Computed values

We ran r²SCAN with the coupling to phonons on α-titanium silicon carbide and found that its Sommerfeld coefficient γ in r2SCAN, with any correction for spin-orbit coupling is 7.14 mJ/(mol K²). Experiment gives it a Sommerfeld coefficient of 6.42 mJ/(mol K²) (MAX phase, low-temperature heat capacity).

We ran PET-OMAD, anharmonic (SCPH), at 300 K, on a structure that the potential relaxed and DFT didn't on Ag₂Br₆Cd₄I₁₈Mg₇ (space group No. 149) (temperature: 300) and found that its volume at 300 K by SCPH in a learned potential is 32.57 Å³ per atom and its vibrational entropy at 300 K by SCPH in a learned potential is 1769 J/(mol K).

When P₂Ru₂Y (space group No. 139) is calculated with r2SCAN meta-GGA, the isochoric heat capacity (50 K) is 21.0 J/(mol K), the isochoric heat capacity (100 K) is 58.5 J/(mol K), the isochoric heat capacity (200 K) is 97.5 J/(mol K), the isochoric heat capacity (298 K) is 111.0 J/(mol K), the isochoric heat capacity (600 K) is 121.0 J/(mol K) and the isochoric heat capacity (1000 K) is 123.5 J/(mol K).

We ran PBEsol+DMFT on CoMnSi₂Tb (space group No. 119) and found that its electronic heat capacity coefficient γ is 36.070 mJ/(mol K²).

When Au₅Ba₂Zn₅ (space group No. 38) is calculated with r2SCAN meta-GGA, the energy above hull is 0.0 meV/atom, the cohesive energy is 2.92 eV/atom, the states at Fermi level is 0.41 per eV per atom, the unenhanced Sommerfeld coefficient is 11.5 mJ/(mol K²), the density is 10.39 g/cm³ and the formation energy with spin-orbit coupling is -0.543 eV/atom.

When B₂NbW (space group No. 38) is calculated with r2SCAN meta-GGA, the energy above hull is 0.0 meV/atom, the cohesive energy is 7.33 eV/atom, the states at Fermi level is 0.36 per eV per atom, the unenhanced Sommerfeld coefficient is 3.40 mJ/(mol K²), the density is 11.44 g/cm³ and the formation energy with spin-orbit coupling is -0.622 eV/atom.

When C15 Ni₂Pr is calculated with r2SCAN meta-GGA, the isochoric heat capacity (50 K) is 26.1 J/(mol K), the isochoric heat capacity (100 K) is 54.0 J/(mol K), the isochoric heat capacity (200 K) is 68.4 J/(mol K), the isochoric heat capacity (298 K) is 72.0 J/(mol K), the isochoric heat capacity (600 K) is 74.1 J/(mol K) and the isochoric heat capacity (1000 K) is 74.7 J/(mol K). Experiment gives it a heat capacity of 77.62 J/(mol K) (298.15 K).

When Hf₅Re₂₄ (space group No. 217) is calculated with r2SCAN meta-GGA, the energy above hull is 0.0 meV/atom, the cohesive energy is 7.63 eV/atom, the states at Fermi level is 0.78 per eV per atom, the unenhanced Sommerfeld coefficient is 53.4 mJ/(mol K²), the density is 19.42 g/cm³ and the formation energy with spin-orbit coupling is -0.288 eV/atom.

We ran r2SCAN meta-GGA on Ge₂IrLa₅ (space group No. 62) and found that its energy above hull is 0.0 meV/atom, its cohesive energy is 5.18 eV/atom, its states at Fermi level is 0.63 per eV per atom, its unenhanced Sommerfeld coefficient is 11.92 mJ/(mol K²), its density is 7.31 g/cm³ and its formation energy with spin-orbit coupling is -0.857 eV/atom.

When ordered CrSe₁.₅S₀.₅ (space group No. 156) is calculated with r²SCAN+rVV10, the isochoric heat capacity (50 K) is 15.3 J/(mol K), the isochoric heat capacity (100 K) is 39.0 J/(mol K), the isochoric heat capacity (200 K) is 61.2 J/(mol K), the isochoric heat capacity (298 K) is 68.1 J/(mol K), the isochoric heat capacity (600 K) is 72.9 J/(mol K) and the isochoric heat capacity (1000 K) is 74.1 J/(mol K).

When C₂OTi₆ (space group No. 136) is calculated with PBEsol+DMFT, the electronic heat capacity coefficient γ is 12.672 mJ/(mol K²).

When Bi₂GaMg₃ (space group No. 12) is calculated with r²SCAN+rVV10, the energy above hull is 113 meV/atom, the cohesive energy is 2.41 eV/atom, the states at Fermi level is 0.28 per eV per atom, the unenhanced Sommerfeld coefficient is 3.96 mJ/(mol K²), the density is 6.41 g/cm³ and the formation energy with spin-orbit coupling is -0.136 eV/atom.